First-principles data

Compound, Functional, Remark, Result
P4/nmm PbBrF(001) on P4/nmm PrOBr(001), r²SCAN+rVV10, -, ideal work of separation 0.420 J m-2; shortest film–substrate distance 3.50 Å; interface dipole Δ -0.0892 eV
"ZnF₂ (101)/SnO₂ (101) junction, lattice match 3", r²SCAN+rVV10, -, ideal work of separation 2.58 J m-2; shortest film–substrate distance 1.96 Å; interface dipole Δ -0.203 eV
Y₂Ti₂O₇ (110)/Lu₂Sn₂O₇ (110) junction, r²SCAN+rVV10, -, ideal work of separation 2.94 J m-2; shortest film–substrate distance 1.95 Å; interface dipole Δ -0.341 eV
GaAs (110)/LuNiSb (110) junction, r²SCAN+rVV10, -, ideal work of separation 1.37 J m-2; shortest film–substrate distance 2.36 Å; interface dipole Δ 0.77 eV
"TiN (100)/RbAu (100) junction, lattice match 3", r²SCAN+rVV10, this method failed a lab check: work of separation, ideal work of separation 0.579 J m-2
AlP (110)/SiC₂N₄ (110) junction, r²SCAN+rVV10, -, ideal work of separation 0.454 J m-2; shortest film–substrate distance 1.86 Å; interface dipole Δ 0.627 eV
Gd₃NbO₇ (100)/InP (110) junction, r²SCAN+rVV10, -, ideal work of separation 1.19 J m-2; shortest film–substrate distance 2.08 Å
SiB₃ (010)/TiS₂ (0001) junction, r²SCAN+rVV10, -, ideal work of separation 1.07 J m-2; shortest film–substrate distance 2.16 Å; interface dipole Δ -0.37 eV
Sb₂Se₃ (100)/ZnTe (100) junction, r²SCAN+rVV10, -, ideal work of separation 0.263 J m-2; shortest film–substrate distance 2.53 Å; interface dipole Δ -0.693 eV
InSb (100)/BiF₃ (010) junction, r²SCAN+rVV10, -, ideal work of separation 0.44 J m-2; shortest film–substrate distance 2.16 Å; interface dipole Δ -0.60 eV
Cr (110)/GaN (11−20) (wurtzite structure), r²SCAN+rVV10, this method failed its lab check, ideal work of separation 2.75 J m-2; work of adhesion (limited to the metal's work of cohesion) 2.75 J m-2; Young–Dupré contact angle 97 deg
Ti₃B₄ (001)/cubic TaN (100) junction, r²SCAN+rVV10, -, ideal work of separation 5.13 J m-2; shortest film–substrate distance 1.98 Å; junction contact potential 0.917 eV